GGA-PBEsol gives ZrVNi2Si4 (space group P4mm) a unit-cell volume of 107.9 Å³, a number of atoms in the cell of 8 and a volume per atom of 13.49 Å³.
PET-MAD-S 1.6 (machine-learned potential) gives Bi2 Ge1 S2 Te2 (space group Imm2) a unit-cell volume (Z = 2) of 426.4 Å³.
GGA-PBEsol predicts that InP (space group P42/mnm) has a unit-cell volume (Z = 4) of 214.2 Å³ and a volume per atom of 26.78 Å³.
PET-MAD-S 1.6 (machine-learned potential) predicts that Sn1 Ti3 (space group Cmcm) has a unit-cell volume of 287.6 Å³, a number of formula units Z of 4 and a volume per atom of 17.98 Å³.
r²SCAN predicts that Nb1 O4 Si1 (space group I41/amd) has a unit-cell volume of 256.3 Å³, a number of atoms in the cell of 24 and a volume per atom of 10.68 Å³.
HSE gives O3 Po1 Ra1 (space group R3c) a unit-cell volume (hexagonal axes) of 548.1 Å³ and a number of formula units Z of 6.
SCAN predicts that Hf1 O4 Si1 (space group I41/amd) has a unit-cell volume (24 atoms) of 256.1 Å³.
GGA-PBEsol predicts that cubic BaRuO3 (remark: doubtful) has a unit-cell volume of 62.65 Å³, a number of atoms in the cell of 5 and a volume per atom of 12.53 Å³.
r²SCAN+U predicts that Fe1 Mg1 O4 Sn1 (space group Imma) has a unit-cell volume (28 atoms) of 332.1 Å³.
r²SCAN gives Y6SbS4 (space group Cmcm) a unit-cell volume (Z = 4) of 1027 Å³.
r²SCAN gives O9 Si3 Sr1 Ti1 (space group P-6c2) a unit-cell volume (Z = 2) of 360.9 Å³.
r²SCAN+rVV10 predicts that TiNi2Pb (space group Fm-3m) has a unit-cell volume (16 atoms) of 231.4 Å³.
GGA-PBEsol predicts that Co1 Ti2 (space group Fd-3m) has a unit-cell volume of 1358 Å³, a number of atoms in the cell of 96 and a volume per atom of 14.15 Å³.
r²SCAN+U+rVV10 predicts that Ag1 Br2 Fe1 O1 (space group P21/c) has a unit-cell volume of 443.0 Å³, a number of atoms in the cell of 20 and a volume per atom of 22.15 Å³.
LDA gives Ba1 Hf2 O6 Sr1 (space group Fm-3m) a unit-cell volume of 548.0 Å³ and a number of formula units Z of 4.
r²SCAN gives Ga2 Ge1 (space group Pmma) a unit-cell volume of 239.9 Å³ and a number of formula units Z of 4.
HSE gives Ag2 Cd1 S3 Se1 Si1 (space group Cm) a unit-cell volume of 372.6 Å³, a number of formula units Z of 2 and a volume per atom of 23.29 Å³.
PET-OMat-S (machine-learned potential) predicts that Nb1 O4 Y1 (space group Cmmm) has a unit-cell volume of 163.9 Å³ and a number of atoms in the cell of 12.
r²SCAN+rVV10 predicts that Ag1 Cu1 Ga1 In1 Te4 (space group I-4) has a unit-cell volume (Z = 2) of 479.4 Å³.
LAK predicts that HgTe (space group F-43m) has a unit-cell volume (Z = 4) of 303.5 Å³.
r²SCAN0 gives F6 Na1 Rb1 Zr1 (space group C2/m) a unit-cell volume (Z = 4) of 496.8 Å³.
r²SCAN+rVV10 gives Mg4 N7 S4 Sm5 (space group P4/mmm) a unit-cell volume (20 atoms) of 337.4 Å³.
r²SCAN+rVV10 gives Ge1 Mo1 O5 (space group P4/n) a unit-cell volume of 168.3 Å³, a number of formula units Z of 2 and a volume per atom of 12.02 Å³.
GGA-PBEsol predicts that C1 Ge3 Si3 Sn1 (space group Pm) has a unit-cell volume of 158.0 Å³, a number of formula units Z of 1 and a volume per atom of 19.75 Å³.